Computed values

Task: estimate the r²SCAN+SOC result for Nb₄Pt in I4/m, No. 87.
Answer: theoretical electronic band gap 0.00 eV

Task: estimate the HSE06 result for KGaHfCl₆ in P3̄1c, No. 163.
Answer: theoretical electronic band gap 3.95 eV

Task: estimate the HSE06 result for LiVO₂Cl₂ in P2₁, No. 4.
Answer: theoretical electronic band gap 2.61 eV

Q: What does DD-RSH-CAM with spin-orbit coupling give for ordered MgTe₀.₅S₀.₅ in R3m, No. 160?
A: The theoretical electronic band gap is 2.76 eV.

Task: estimate the HISS result for Ni₃Ir₂PtCu₉ in Cm, No. 8.
Answer: theoretical electronic band gap 0.00 eV

Task: estimate the GW (G0W0@r²SCAN) result for Ca₄MnO₅ in I4/m, No. 87.
Answer: theoretical electronic band gap 4.88 eV

Task: estimate the r²SCAN result for EuYRh₆B₄ in Pmmm, No. 47.
Answer: theoretical electronic band gap 0.00 eV

Task: estimate the HSE06 result for SbP2O6 in Cmcm.
Answer: theoretical electronic band gap 0.00 eV